DFT results

- Cs2NbO3F (space group I4mm): r²SCAN lowest optical phonon at the zone centre (negative if imaginary) -175.2 cm⁻¹, mean electronic relative permittivity 3.758, long-wavelength refractive index (mean over directions) 1.939, birefringence (extraordinary less ordinary index) -0.268
- ZnAl2O4 spinel (space group Fd-3m): HSE06 lowest optical phonon at the zone centre (negative if imaginary) 195.4 cm⁻¹
- ordered Mg0.5Cd0.25Zn0.25Te (space group Pmm2), +3.38% shear deformation between [010] and [100]: r²SCAN lowest optical phonon at the zone centre (negative if imaginary) 36.74 cm⁻¹, mean electronic relative permittivity 6.180, long-wavelength refractive index (mean over directions) 2.486
- NbZrS2Te2 (space group Cm): r2SCAN+D3(BJ) lowest optical phonon at the zone centre (negative if imaginary) 83.22 cm⁻¹
- Ta2NbGeSi5 (space group C2): PET-OMat-S (machine-learned potential) lowest optical phonon at the zone centre (negative if imaginary) 108.6 cm⁻¹
- WSCl4 (space group P-1), pressurized to 1.5 GPa: rVV10 lowest optical phonon at the zone centre (negative if imaginary) 53.77 cm⁻¹
- trigonal Se (space group P3121), uniaxially strained by +4.5% along [11-20]: r2SCAN+D3(BJ) lowest optical phonon at the zone centre (negative if imaginary) 103.6 cm⁻¹
- Co4N (space group Pm-3m): PET-OMat-S (machine-learned potential) lowest optical phonon at the zone centre (negative if imaginary) 105.0 cm⁻¹